Q: What does r²SCAN+rVV10 give for La4As2S9 [Pbcn]?
A: The convex hull distance ΔE_hull is 0.0 meV/atom, the cohesion energy is 5.16 eV/atom and the density is 4.39 g/cc.

Task: estimate the DFT-r2SCAN result for Y2NiAu [P2_1/m] (remark: metallic, and in good metals electrons carry most of the heat).
Answer: Pugh ratio (K/G) 3.77, longitudinal speed of sound 3.78 km/s, shear sound velocity 1.68 km/s, vm 1.89 km/s, ΘD 201 K and glass limit of κ_lat 0.51 W m-1 K-1

Task: estimate the HSE06 + SOC result for CdS0.4375Se0.3125Te0.25/Cd0.625Mg0.375Se0.9375Te0.0625 on ZnTe(001).
Answer: conduction-band offset (second layer minus the first layer) 0.288 eV, valence-band offset (first layer minus the second layer) 0.331 eV, calculated bandgap of the first layer 1.351 eV and calculated bandgap of the second layer 1.970 eV

Task: estimate the DFT-r2SCAN result for Ca2VH6 [Fm-3m].
Answer: maximum local spin magnetic moment μ_spin within a sphere 1.56 Bohr magnetons